Task: estimate the r2SCAN+rVV10 result for Cr1 Ge1 S3 in R-3, #148.
Answer: bulk modulus 43 GPa